When Pu$_{2}$Cl$_{5}$ (C2/c) is calculated with r2SCAN+U, the Pu spin moment magnitude (with SOC) is 4.99 μB and the net spin moment with SOC is 10.72 μB per formula unit. When LiFePuO$_{6}$ (P4$_{2}$nm) is calculated with DFT-r2SCAN, the Fe spin moment magnitude (with SOC) is 2.85 μB and the Pu spin moment magnitude (with SOC) is 1.14 μB. We ran DFT-r2SCAN on GdLuCu$_{2}$O$_{2}$Te$_{2}$ (P4mm) and found that its Gd spin moment magnitude (with SOC) is 6.83 μB. We ran r2SCAN+rVV10 on EuCd2Sb2 (P-3m1) and found that its Eu spin moment magnitude (with SOC) is 6.86 μB and its net spin moment with SOC is 6.94 μB per formula unit. We ran DFT-r2SCAN on PuNiC$_{2}$ (Amm2) and found that its Pu spin moment magnitude (with SOC) is 4.44 μB. When UHg2Rb2I6 (C2/m) is calculated with r2SCAN+rVV10, the U spin moment magnitude (with SOC) is 1.95 μB. When Ni$_{4}$Rh$_{2}$Pt$_{3}$ (C2/m) is calculated with DFT-r2SCAN, the Ni spin moment magnitude (with SOC) is 0.98 μB, the Rh spin moment magnitude (with SOC) is 0.73 μB, the Pt spin moment magnitude (with SOC) is 0.39 μB and the net spin moment with SOC is 6.21 μB per formula unit. When VFe$_{4}$Sn (F$\bar{4}$3m) is calculated with DFT-r2SCAN, the V spin moment magnitude (with SOC) is 2.17 μB, the Fe spin moment magnitude (with SOC) is 2.81 μB and the net spin moment with SOC is 8.59 μB per formula unit. We ran r2SCAN+U on Ba$_{3}$Fe$_{3}$TaSi$_{2}$O$_{14}$ (P321) and found that its Fe spin moment magnitude (with SOC) is 3.81 μB and its net spin moment with SOC is 5.00 μB per formula unit. When Ti4SnSb2 (I-42d) is calculated with DFT-r2SCAN, the Ti spin moment magnitude (with SOC) is 0.47 μB. We ran r2SCAN+U on Ba$_{2}$NpO$_{5}$ (C2/c) and found that its Np spin moment magnitude (with SOC) is 0.92 μB. When Cm(SO$_{4}$)Cl (P2$_{1}$/c) is calculated with DFT-r2SCAN, the magnitude of the Cm spin magnetic moment with spin-orbit coupling is 6.31 μB.